First-principles data

Q: What does DFT (PBEsol) give for Y2IrIn (P4/mmm) (remark: doubtful)?
A: The mean Fermi velocity is 3.405 10⁵ m/s.

Task: estimate the SCAN result for BaGeSi (P-6m2) (remark: doubtful).
Answer: mean Fermi velocity 5.011 10⁵ m/s